Calculated properties

Crystal	Symmetry	Theory	Remark	Total spin moment [μB per formula unit]
NaNbN$_2$	P2/c	r2SCAN meta-GGA	-	0.00
NbVO2	R-3m	DFT (PBE)	-	0.00
Hf44WB90	Cmmm	r2SCAN meta-GGA	-	0.00
Mg$_3$Ni$_4$In	P4/mmm	r2SCAN meta-GGA	-	1.14
LiGaGe$_2$Se$_6$	Cc	DFT (PBE)	-	0.00
Y4HfN5	I4	r2SCAN meta-GGA	-	0.00
MnRuPt$_3$Ni$_3$	P4mm	DFT (PBEsol)	another spin order may be lower	7.37
Li3V2SbO6	C2/m	PBE+U	-	0.00